[r²SCAN] tetragonal Au2MgCa2 (P4/mbm): absorption of a small sphere in water (400 to 700 nm) = 39 μm²/μm³, absorption of a small sphere in water (700 to 1350 nm) = 4.8 μm²/μm³
[r²SCAN] trigonal Zr3CBiN (P-3m1): absorption of a small sphere in water (400 to 700 nm) = 21 μm²/μm³, absorption of a small sphere in water (700 to 1350 nm) = 4.3 μm²/μm³
[r²SCAN] LaCu10In (Pmmm): absorption of a small sphere in water (400 to 700 nm) = 20 μm²/μm³, absorption of a small sphere in water (700 to 1350 nm) = 3.4 μm²/μm³
[r²SCAN] tetragonal Zn4Au3AgSr2 (P-4m2): absorption of a small sphere in water (400 to 700 nm) = 22 μm²/μm³, absorption of a small sphere in water (700 to 1350 nm) = 3.6 μm²/μm³
[r²SCAN] BaIrIn4 (Pmma): absorption of a small sphere in water (400 to 700 nm) = 15 μm²/μm³, absorption of a small sphere in water (700 to 1350 nm) = 3.7 μm²/μm³
[r²SCAN] hexagonal AuLaSi (P-6m2): absorption of a small sphere in water (400 to 700 nm) = 18 μm²/μm³, absorption of a small sphere in water (700 to 1350 nm) = 6.8 μm²/μm³
[r²SCAN] Mg5NiPd2In2 (P4/mbm): absorption of a small sphere in water (400 to 700 nm) = 15 μm²/μm³, absorption of a small sphere in water (700 to 1350 nm) = 2.7 μm²/μm³
[r²SCAN] tetragonal InRh5Ca2As2 (P4/mbm): absorption of a small sphere in water (400 to 700 nm) = 19 μm²/μm³, absorption of a small sphere in water (700 to 1350 nm) = 4.9 μm²/μm³